crystal; symmetry; theory; result
Cs2CdSbH; P21/m; r2SCAN; unit cell volume (10 atoms) 389.6 Å³
TaHfC2; P-6m2; PET-OMat-S (machine-learned potential); unit cell volume (Z = 1) 55.60 Å³